Simulation summary

1. Hf₀.₅₈Sr₀.₄₂O₀.₈₇N₀.₄₇ glass: r2SCAN+rVV10 (remark: a learned potential made the glass) harmonic heat capacity at 500 K 0.332 J g⁻¹ K⁻¹, harmonic heat capacity at 600 K 0.340 J g⁻¹ K⁻¹
2. Ga₃₀Ge₁₄As₆Te₅₀ glass (at.%): r2SCAN+rVV10 (remark: a learned potential made the glass) harmonic heat capacity at 100 K 0.188 J g⁻¹ K⁻¹, harmonic heat capacity at 150 K 0.218 J g⁻¹ K⁻¹, harmonic heat capacity at 200 K 0.231 J g⁻¹ K⁻¹, harmonic heat capacity at 250 K 0.238 J g⁻¹ K⁻¹, harmonic heat capacity at room temperature 0.242 J g⁻¹ K⁻¹, harmonic heat capacity at 400 K 0.246 J g⁻¹ K⁻¹
3. SiO₂–GeO₂ glass (94 mol% SiO₂, 6 mol% GeO₂): r2SCAN+rVV10 (remark: a learned potential made the glass; the cells have voids) harmonic heat capacity at 100 K 0.253 J g⁻¹ K⁻¹, harmonic heat capacity at 150 K 0.397 J g⁻¹ K⁻¹, harmonic heat capacity at 200 K 0.518 J g⁻¹ K⁻¹, harmonic heat capacity at 250 K 0.621 J g⁻¹ K⁻¹, harmonic heat capacity at room temperature 0.708 J g⁻¹ K⁻¹, harmonic heat capacity at 400 K 0.841 J g⁻¹ K⁻¹
4. (SiO₂)₀.₆₃₃(Al₂O₃)₀.₁₃(MgO)₀.₂₃₇ glass: r2SCAN+rVV10 (remark: a learned potential made the glass) harmonic heat capacity at 100 K 0.265 J g⁻¹ K⁻¹, harmonic heat capacity at 150 K 0.429 J g⁻¹ K⁻¹, harmonic heat capacity at 200 K 0.567 J g⁻¹ K⁻¹, harmonic heat capacity at 250 K 0.681 J g⁻¹ K⁻¹, harmonic heat capacity at room temperature 0.774 J g⁻¹ K⁻¹, harmonic heat capacity at 400 K 0.910 J g⁻¹ K⁻¹
5. (ZnO)₀.₅₅₁(SnO₂)₀.₃₂₆(Al₂O₃)₀.₀₆₇(Ga₂O₃)₀.₀₅₆ glass: r2SCAN+rVV10 (remark: a learned potential made the glass) harmonic heat capacity at 100 K 0.200 J g⁻¹ K⁻¹, harmonic heat capacity at 150 K 0.292 J g⁻¹ K⁻¹, harmonic heat capacity at 200 K 0.364 J g⁻¹ K⁻¹, harmonic heat capacity at 250 K 0.418 J g⁻¹ K⁻¹, harmonic heat capacity at room temperature 0.458 J g⁻¹ K⁻¹, harmonic heat capacity at 400 K 0.510 J g⁻¹ K⁻¹
6. Ge₂₈As₂₆Sb₁₅Se₃₁ glass (at.%): r2SCAN+rVV10 (remark: a learned potential made the glass) harmonic heat capacity at 500 K 0.297 J g⁻¹ K⁻¹, harmonic heat capacity at 600 K 0.298 J g⁻¹ K⁻¹
7. glassy Co₃₆Fe₃₆Nb₄Si₄.₈B₁₉.₂ (at.%): r2SCAN meta-GGA (remark: a learned potential made the glass) harmonic heat capacity at 100 K 0.227 J g⁻¹ K⁻¹, harmonic heat capacity at 150 K 0.323 J g⁻¹ K⁻¹, harmonic heat capacity at 200 K 0.382 J g⁻¹ K⁻¹, harmonic heat capacity at 250 K 0.419 J g⁻¹ K⁻¹, harmonic heat capacity at room temperature 0.444 J g⁻¹ K⁻¹, harmonic heat capacity at 400 K 0.472 J g⁻¹ K⁻¹
8. La₂O₃–HfO₂ glass (69.5 mol% La₂O₃, 30.5 mol% HfO₂): r2SCAN+rVV10 (remark: a learned potential made the glass) harmonic heat capacity at 500 K 0.353 J g⁻¹ K⁻¹, harmonic heat capacity at 600 K 0.359 J g⁻¹ K⁻¹
9. ZnO–SnO₂ glass (65 mol% ZnO, 35 mol% SnO₂): r2SCAN+rVV10 (remark: a learned potential made the glass) harmonic heat capacity at 100 K 0.199 J g⁻¹ K⁻¹, harmonic heat capacity at 150 K 0.286 J g⁻¹ K⁻¹, harmonic heat capacity at 200 K 0.353 J g⁻¹ K⁻¹, harmonic heat capacity at 250 K 0.401 J g⁻¹ K⁻¹, harmonic heat capacity at room temperature 0.436 J g⁻¹ K⁻¹, harmonic heat capacity at 400 K 0.479 J g⁻¹ K⁻¹
10. B₀.₅Si₀.₅O₁.₅N₀.₁₇ glass: r2SCAN+rVV10 (remark: a learned potential made the glass; the cells have voids) harmonic heat capacity at 100 K 0.286 J g⁻¹ K⁻¹, harmonic heat capacity at 150 K 0.438 J g⁻¹ K⁻¹, harmonic heat capacity at 200 K 0.572 J g⁻¹ K⁻¹, harmonic heat capacity at 250 K 0.690 J g⁻¹ K⁻¹, harmonic heat capacity at room temperature 0.792 J g⁻¹ K⁻¹, harmonic heat capacity at 400 K 0.956 J g⁻¹ K⁻¹
11. (In₂O₃)₀.₆₅₅(Al₂O₃)₀.₁₁₅(HfO₂)₀.₂₃ glass: r2SCAN+rVV10 (remark: a learned potential made the glass) harmonic heat capacity at 500 K 0.421 J g⁻¹ K⁻¹, harmonic heat capacity at 600 K 0.434 J g⁻¹ K⁻¹
12. amorphous Hf49Sc35La16 oxide: r2SCAN+rVV10 (remark: a learned potential made the glass) harmonic heat capacity at 100 K 0.143 J g⁻¹ K⁻¹, harmonic heat capacity at 150 K 0.217 J g⁻¹ K⁻¹, harmonic heat capacity at 200 K 0.274 J g⁻¹ K⁻¹, harmonic heat capacity at 250 K 0.316 J g⁻¹ K⁻¹, harmonic heat capacity at room temperature 0.346 J g⁻¹ K⁻¹, harmonic heat capacity at 400 K 0.383 J g⁻¹ K⁻¹
13. In₁₃Sb₅₅Se₃₂ glass (at.%): r2SCAN+rVV10 (remark: a learned potential made the glass) harmonic heat capacity at 100 K 0.187 J g⁻¹ K⁻¹, harmonic heat capacity at 150 K 0.209 J g⁻¹ K⁻¹, harmonic heat capacity at 200 K 0.219 J g⁻¹ K⁻¹, harmonic heat capacity at 250 K 0.224 J g⁻¹ K⁻¹, harmonic heat capacity at room temperature 0.226 J g⁻¹ K⁻¹, harmonic heat capacity at 400 K 0.229 J g⁻¹ K⁻¹
14. Si₀.₄Al₀.₃₁Hf₀.₂₉O₁.₅₁N₀.₂₃ glass: r2SCAN+rVV10 (remark: a learned potential made the glass) harmonic heat capacity at 500 K 0.570 J g⁻¹ K⁻¹, harmonic heat capacity at 600 K 0.601 J g⁻¹ K⁻¹
15. glassy Co₈₉Zr₁₁ (at.%): r2SCAN meta-GGA (remark: a learned potential made the glass; some cells are partly ordered) harmonic heat capacity at 100 K 0.229 J g⁻¹ K⁻¹, harmonic heat capacity at 150 K 0.303 J g⁻¹ K⁻¹, harmonic heat capacity at 200 K 0.339 J g⁻¹ K⁻¹, harmonic heat capacity at 250 K 0.359 J g⁻¹ K⁻¹, harmonic heat capacity at room temperature 0.370 J g⁻¹ K⁻¹, harmonic heat capacity at 400 K 0.382 J g⁻¹ K⁻¹
16. C glass (2.8 g/cc): r2SCAN+rVV10 (remark: a learned potential made the glass) harmonic heat capacity at 500 K 1.24 J g⁻¹ K⁻¹, harmonic heat capacity at 600 K 1.42 J g⁻¹ K⁻¹
17. amorphous Ge18Ga16Te66: r2SCAN+rVV10 (remark: a learned potential made the glass) harmonic heat capacity at 500 K 0.227 J g⁻¹ K⁻¹, harmonic heat capacity at 600 K 0.228 J g⁻¹ K⁻¹
18. Ge₁₆As₉P₇Se₆₈ glass (at.%): r2SCAN+rVV10 (remark: a learned potential made the glass) harmonic heat capacity at 100 K 0.222 J g⁻¹ K⁻¹, harmonic heat capacity at 150 K 0.269 J g⁻¹ K⁻¹, harmonic heat capacity at 200 K 0.293 J g⁻¹ K⁻¹, harmonic heat capacity at 250 K 0.307 J g⁻¹ K⁻¹, harmonic heat capacity at room temperature 0.315 J g⁻¹ K⁻¹, harmonic heat capacity at 400 K 0.324 J g⁻¹ K⁻¹
19. HfO₂–ZrO₂–La₂O₃ glass (85.4 mol% HfO₂, 10.4 mol% ZrO₂, 4.2 mol% La₂O₃): r2SCAN+rVV10 (remark: a learned potential made the glass) harmonic heat capacity at 100 K 0.121 J g⁻¹ K⁻¹, harmonic heat capacity at 150 K 0.180 J g⁻¹ K⁻¹, harmonic heat capacity at 200 K 0.226 J g⁻¹ K⁻¹, harmonic heat capacity at 250 K 0.260 J g⁻¹ K⁻¹, harmonic heat capacity at room temperature 0.285 J g⁻¹ K⁻¹, harmonic heat capacity at 400 K 0.316 J g⁻¹ K⁻¹
20. Si₀.₅₂La₀.₃₅Al₀.₁₃O₀.₉₄N₀.₅₅ glass: r2SCAN+rVV10 (remark: a learned potential made the glass) harmonic heat capacity at 500 K 0.577 J g⁻¹ K⁻¹, harmonic heat capacity at 600 K 0.606 J g⁻¹ K⁻¹
21. (SnO₂)₀.₄₀₇(Ga₂O₃)₀.₁₉₈(ZnO)₀.₃₉₅ glass: r2SCAN+rVV10 (remark: a learned potential made the glass) harmonic heat capacity at 500 K 0.514 J g⁻¹ K⁻¹, harmonic heat capacity at 600 K 0.530 J g⁻¹ K⁻¹
22. (ZrO₂)₀.₆₁₄(Ta₂O₅)₀.₁₃₆(TiO₂)₀.₂₅ glass: r2SCAN+rVV10 (remark: a learned potential made the glass) harmonic heat capacity at 500 K 0.500 J g⁻¹ K⁻¹, harmonic heat capacity at 600 K 0.518 J g⁻¹ K⁻¹
23. C₆₁Si₃₃H₆ glass (2.788 g/cc): r2SCAN+rVV10 (remark: a learned potential made the glass) harmonic heat capacity at 100 K 0.143 J g⁻¹ K⁻¹, harmonic heat capacity at 150 K 0.307 J g⁻¹ K⁻¹, harmonic heat capacity at 200 K 0.473 J g⁻¹ K⁻¹, harmonic heat capacity at 250 K 0.625 J g⁻¹ K⁻¹, harmonic heat capacity at room temperature 0.756 J g⁻¹ K⁻¹, harmonic heat capacity at 400 K 0.956 J g⁻¹ K⁻¹
24. Si₆₀H₂₇N₁₃ glass (1.966 g/cc): r2SCAN+rVV10 (remark: a learned potential made the glass) harmonic heat capacity at 500 K 1.03 J g⁻¹ K⁻¹, harmonic heat capacity at 600 K 1.09 J g⁻¹ K⁻¹
25. Ga₁₁Ge₄₀Se₄₉ glass (at.%): r2SCAN+rVV10 (remark: a learned potential made the glass) harmonic heat capacity at 100 K 0.229 J g⁻¹ K⁻¹, harmonic heat capacity at 150 K 0.275 J g⁻¹ K⁻¹, harmonic heat capacity at 200 K 0.297 J g⁻¹ K⁻¹, harmonic heat capacity at 250 K 0.308 J g⁻¹ K⁻¹, harmonic heat capacity at room temperature 0.315 J g⁻¹ K⁻¹, harmonic heat capacity at 400 K 0.321 J g⁻¹ K⁻¹
26. Al₀.₈₅Si₀.₁₅O₀.₆₃N₀.₆₃ glass: r2SCAN+rVV10 (remark: a learned potential made the glass) harmonic heat capacity at 100 K 0.199 J g⁻¹ K⁻¹, harmonic heat capacity at 150 K 0.368 J g⁻¹ K⁻¹, harmonic heat capacity at 200 K 0.523 J g⁻¹ K⁻¹, harmonic heat capacity at 250 K 0.654 J g⁻¹ K⁻¹, harmonic heat capacity at room temperature 0.760 J g⁻¹ K⁻¹, harmonic heat capacity at 400 K 0.908 J g⁻¹ K⁻¹
27. (MgO)₀.₆₂₅(Al₂O₃)₀.₂₅(SiO₂)₀.₁₂₅ glass: r2SCAN+rVV10 (remark: a learned potential made the glass) harmonic heat capacity at 100 K 0.263 J g⁻¹ K⁻¹, harmonic heat capacity at 150 K 0.451 J g⁻¹ K⁻¹, harmonic heat capacity at 200 K 0.609 J g⁻¹ K⁻¹, harmonic heat capacity at 250 K 0.735 J g⁻¹ K⁻¹, harmonic heat capacity at room temperature 0.832 J g⁻¹ K⁻¹, harmonic heat capacity at 400 K 0.964 J g⁻¹ K⁻¹
28. Ge₁₅Te₄₅Se₄₀ glass (at.%): r2SCAN+rVV10 (remark: a learned potential made the glass) harmonic heat capacity at 500 K 0.246 J g⁻¹ K⁻¹, harmonic heat capacity at 600 K 0.247 J g⁻¹ K⁻¹
29. Ge₁₉Te₇₄S₇ glass (at.%): r2SCAN+rVV10 (remark: a learned potential made the glass) harmonic heat capacity at 500 K 0.223 J g⁻¹ K⁻¹, harmonic heat capacity at 600 K 0.224 J g⁻¹ K⁻¹
30. Sn₅Ge₂₆Se₆₉ glass (at.%): r2SCAN+rVV10 (remark: a learned potential made the glass) harmonic heat capacity at 500 K 0.308 J g⁻¹ K⁻¹, harmonic heat capacity at 600 K 0.310 J g⁻¹ K⁻¹
31. glassy Fe₃₉Co₃₁B₃₀ (at.%): r2SCAN meta-GGA (remark: a learned potential made the glass) harmonic heat capacity at 100 K 0.222 J g⁻¹ K⁻¹, harmonic heat capacity at 150 K 0.329 J g⁻¹ K⁻¹, harmonic heat capacity at 200 K 0.400 J g⁻¹ K⁻¹, harmonic heat capacity at 250 K 0.447 J g⁻¹ K⁻¹, harmonic heat capacity at room temperature 0.479 J g⁻¹ K⁻¹, harmonic heat capacity at 400 K 0.517 J g⁻¹ K⁻¹
32. glassy W₆₂Zn₃₈ (at.%): r2SCAN meta-GGA (remark: a learned potential made the glass; some cells are partly ordered) harmonic heat capacity at 100 K 0.124 J g⁻¹ K⁻¹, harmonic heat capacity at 150 K 0.150 J g⁻¹ K⁻¹, harmonic heat capacity at 200 K 0.162 J g⁻¹ K⁻¹, harmonic heat capacity at 250 K 0.168 J g⁻¹ K⁻¹, harmonic heat capacity at room temperature 0.171 J g⁻¹ K⁻¹, harmonic heat capacity at 400 K 0.175 J g⁻¹ K⁻¹